First-principles data

formula & space group & functional & result \\
\hline
InAs/MgTe0.125Se0.875 heterojunction, pseudomorphic on InAs(110) & - & HSE06 with spin–orbit coupling & valence-band offset (InAs minus MgTe0.125Se0.875) 1.396 eV; theoretical bandgap of InAs 0.300 eV; theoretical bandgap of MgTe0.125Se0.875 2.948 eV \\
ErFe3(BO3)4 & R32 & r2SCAN+U & nearest-neighbour bond length d(B–O) 1.37 Å; nearest-neighbour bond length d(Fe–O) 1.99 Å; nearest-neighbour bond length d(Er–O) 2.32 Å \\